{"formula": "IrCuGeS4", "sg": "#74", "xc": "hybrid DFT (HSE06)", "computed maximum gap around the Fermi energy [eV]": 1.502, "computed highest occupied to lowest unoccupied eigenvalue gap [eV]": 1.502}
{"formula": "Zn5Cd5S8Se2", "sg": "#8", "case": "Te incorporated on the Se sublattice (site 2 of 2), 1-in-4 replacement", "xc": "hybrid DFT (HSE06)", "computed maximum gap around the Fermi energy [eV]": 1.828, "computed highest occupied to lowest unoccupied eigenvalue gap [eV]": 1.828}
{"formula": "chalcopyrite ZnSnN2", "sg": "I-42d", "case": "Se substituting for N, 1 in 16", "xc": "hybrid DFT (HSE06)", "computed maximum gap around the Fermi energy [eV]": 0.816, "computed highest occupied to lowest unoccupied eigenvalue gap [eV]": 0.000}
{"formula": "AlGa6As7", "sg": "#44", "xc": "DFT (PBEsol)", "computed maximum gap around the Fermi energy [eV]": 0.608, "computed highest occupied to lowest unoccupied eigenvalue gap [eV]": 0.608}